Calculations on TaTiCN (P-6m2) with HSE06 (remark: another spin order may be lower) yield a magnetic moment of 0.79 μB/formula unit.